Crystal & Symmetry & Functional & Eg (r2SCAN, no SOC) [eV] \\
\hline
C8H16N2O3 & P-1 & r²SCAN & 5.03 \\
In(NH3)3Cl3 & P-1 & r²SCAN & 4.65 \\
K2AgPaSe4 & P2/m & r²SCAN & 0.72 \\
Mg5ZnCl12 & C2/m & r²SCAN & 5.74 \\
Rb6BaCl8 & Fm-3m & r²SCAN & 5.81 \\
C19H13IN2O2 & P21 & r²SCAN & 2.78 \\
FrLiMoO4 & F-43m & r²SCAN & 4.89 \\
RbNa2Ag3Sb2 & R-3m & r²SCAN & 0.79 \\